Computed values

Crystal  Symmetry  System  Theory  Remark  Result  observed
(100) MnGa3 surface  P42/mnm  half a plane of Ga termination above Mn  r2SCAN  -  work function φ 4.17 eV  -
NiTi2O5  Cmcm  -  r2SCAN+U  -  mean linear CTE at room temperature 6.8 ×10⁻⁶ K⁻¹; average linear CTE (300–1000 K) 8.2 ×10⁻⁶ K⁻¹; full-QHA average linear expansion coefficient α at room temperature 7.0 ×10⁻⁶ K⁻¹; mean Gruneisen coefficient γ(300 K) 1.33; rate of pressure rise with temperature at constant volume at room temperature 3.6 MPa/K; ΔV_ZP/V_static 0.74 % of volume  -
RbCuRuF6  C2/c  -  r2SCAN  -  Cu NQCC (absolute value) 102 MHz; highest-frequency Cu NQR line 52.1 MHz; EFG tensor eigenvalue V_zz for Ru -17.2 ×10²¹ V/m²; EFG asymmetry (Ru) 0.59; Ru NQCC (absolute value) 192 MHz; highest-frequency Ru NQR line 54.3 MHz  -
Ba2La4As3N2  I4/mmm  -  r2SCAN+rVV10  metallic, and in good metals electrons carry most of the heat  bulk/shear modulus ratio 2.07; longitudinal speed of sound 4.12 km/s; S-wave velocity V_S 2.23 km/s; average sound velocity 2.49 km/s; characteristic Debye temperature Θ 244 K; κ_min 0.52 W m-1 K-1  -
Mg(H2PO2)2·6H2O  P42/nmc  -  HSE06  -  computed direct gap E_g^dir 7.42 eV; computed E_g (with SOC) 7.31 eV  -
Ba3CoPu2O9  P-3m1  -  r2SCAN+U  -  DOS effective mass m_d* of the conduction band 24 mₑ; effective conduction band density of states (300 K) 3e+21 per cm³; E(next same-spin CB) − E(lowest CB) 0.00 eV; effective mass of a hole (m*_h) 9.9 mₑ; m_dh* 12 mₑ; N_v at room temperature 9.8e+20 per cm³  -
SrZrSeO6  P312  -  r2SCAN  -  lowest zone-center optical phonon frequency (negative if imaginary) 70.22 cm⁻¹; one-third of the trace of the high-frequency dielectric tensor 3.561; mean long-wavelength refractive index 1.887; birefringence Δn (n_e − n_o) -0.261  -
Ba11Ga9C60  Cm  -  r2SCAN+rVV10  -  calculated density 4.37 g/cm³; E_compound − E_competing phases 64 meV atom⁻¹; E_coh 6.57 eV per atom; total DOS at the Fermi energy 0.26 per eV per atom  -
ordered Cd0.8Zn0.2Te  R3m  -  r2SCAN and r2SCAN+rVV10  signs depend on the cell's orientation  electronic part of the linear electro-optic coefficient r33 5.87 pm/V; electronic part of the linear electro-optic coefficient r22 -3.72 pm/V; electronic part of the linear electro-optic coefficient r51 -2.52 pm/V; electronic part of the linear electro-optic coefficient r13 -2.53 pm/V  -
Sr2In6Sn  P-3m1  -  HSE06  -  bulk modulus B 39 GPa  -
LaCoRhSi2  I-4m2  -  r2SCAN  -  rigidity modulus 68.4 GPa; E-modulus 172 GPa; Poisson's ratio 0.26; calculated density 6.94 g/cm³; hydrostatic bulk modulus 116 GPa; elastic anisotropy (universal index) 0.58  -
(100) Sc3Ni4Ge4 surface  Immm  Sc3Ni4Ge4 termination above Sc3Ni4Ge4  r2SCAN  -  outward shift δz of outer Ni atoms with respect to mid-slab -0.27 angstrom; outward shift δz of outer Ge atoms with respect to mid-slab 0.20 angstrom  -
ordered Ga0.75Al0.25N  R3m  -  PET-OMat-S (machine-learned potential)  without LO-TO splitting  highest Γ-point phonon frequency 753 cm⁻¹  -
La2OS2  Pnma  -  r2SCAN  -  phonon free energy at 50 K 37 meV atom⁻¹; phonon free energy at 100 K 33 meV atom⁻¹; phonon free energy at 200 K 16 meV atom⁻¹; phonon free energy at 298 K -11 meV atom⁻¹; phonon free energy at 600 K -136 meV atom⁻¹; phonon free energy at 1000 K -360 meV atom⁻¹  -
Ba2AlBiAs  P21/m  -  r2SCAN+rVV10  -  real dielectric function ε_1(633 nm) 6.6; imaginary dielectric function ε_2(633 nm) 6.3  -
TlOs(PO4)2  P-3  -  r2SCAN  -  avg. Bader vol. (Tl) 31.7 Å³; avg. Bader vol. (Os) 10.4 Å³; avg. Bader vol. (P) 2.9 Å³; avg. Bader vol. (O) 15.3 Å³  -
LaBiF6  Amm2  -  r2SCAN  -  n (E ∥ a) 1.751; refractive index for light polarized along the b axis 1.778; n_c 1.703  -
YAlCO  R-3m  uniaxial strain ∥ [11-20]: -0.8%  HSE06  -  computed min. direct gap 1.950 eV  -
FePdTeO6  P42nm  -  PBEsol+U  -  clamped-ion dielectric permittivity ε(∞) 12.0; ionic dielectric constant 8.72; index of refraction (n) 3.47; optical anisotropy Δn 0.028; below-gap reflectance 0.305; electronic polarisability 18.9 Å³ per formula unit  -
CdAl4Sb4S  R3m  mobile electrons  HSE06 + spin-orbit coupling  -  Seebeck coefficient S at T = 600 K and doping concentration 1e+18 cm⁻³ -377 uV/K; Seebeck coefficient S at T = 600 K and doping concentration 1e+19 cm⁻³ -192 uV/K; Seebeck coefficient S at T = 600 K and doping concentration 1e+20 cm⁻³ -70 uV/K  -
Si  -  carbon on a lattice site adjacent to gold on a lattice site  r2SCAN  -  association energy (Au_Si^{+} + C_Si^{0} -> (Au_Si-C_Si)^{+}, energy cost of separating the pair) 0.42 eV; association energy (Au_Si^{0} + C_Si^{0} -> (Au_Si-C_Si)^{0}, energy cost of separating the pair) 0.40 eV; association energy (Au_Si^{-} + C_Si^{0} -> (Au_Si-C_Si)^{-}, energy cost of separating the pair) 0.49 eV  -
low tridymite (SiO2)  Cc  -  r2SCAN  -  formation enthalpy -3.01 eV per atom  SiO2 (α-quartz): formation enthalpy = -910.7 kJ/mol (298 K, assessed for consistency with phase equilibria)
Ba3InSn8  P3m1  -  r2SCAN  -  N_5d(E_F) of Ba in states/(eV·Ba atom) 0.24; N_5s(E_F) of In in states/(eV·In atom) 0.055; N_5p(E_F) of In in states/(eV·In atom) 0.39; N_5s(E_F) of Sn in states/(eV·Sn atom) 0.080; N_5p(E_F) of Sn in states/(eV·Sn atom) 0.24  -
Si2ON2  Cmc21  at 600 K  r2SCAN  -  κ_lat 37 W m-1 K-1; lattice thermal conductivity without isotope scattering 38 W m-1 K-1; phonon thermal conductivity for a grain size of 100 nm 20 W m-1 K-1; lattice heat diffusivity 13 mm²/s; volumetric specific heat at constant volume 2.86 MJ/(m³ K); heat-capacity-weighted mean anharmonic linewidth relative to frequency (%) 0.85  -
P63/mmc V2GaC(0001) on P-4m2 HgCdTe2(100) [zincblende (110)]  -  -  r2SCAN+rVV10  this method failed a lab check: work of separation  ideal work of separation 2.35 J/m2  -
Pt3Ni on amorphous Al2O3  -  -  r2SCAN  a learned potential made the glass; this method failed a lab check: effective work function on HfO₂  effective workfunction Φ_eff 5.108 eV  -
Rb2PdCrS4  Fddd  -  r2SCAN+rVV10  -  formation energy relative to the convex hull 115 meV atom⁻¹; E_coh 3.71 eV per atom; calculated density 3.70 g/cm³  -
Cd4Te2SeS  I-4  -  r2SCAN  -  formation enthalpy -0.66 eV per atom  -
ErNi4Ir  P6/mmm  -  r2SCAN  4f moments left out; the magnetic order is undecided  maximum atomic magnetic moment μ_max 0.49 Bohr magnetons; μ_0M 0.00 T; abs(P(E_F)) 0.00 %; ferromagnetic stabilization energy relative to the lowest competing magnetic order 0.0 meV per magnetic atom  -
4H-SiC  P63mc  B on C's site next to interstitial C  HSE06  B_C–C_i(+1) has rearranged away from the named sites  association energy (B_C^{-} + C_i^{2+} -> (B_C-C_i)^{+}, energy cost of separating the pair) 3.52 eV  -
HoCsS2  R-3m  -  TASK  not the ground state  computed E_g 0.00 eV  -
WC-type HfS  -  -  r2SCAN  -  reflectance at 450 nm 44 %; reflectance at 550 nm 48 %; reflectance at 633 nm 51 %; reflectance at 650 nm 50 %  -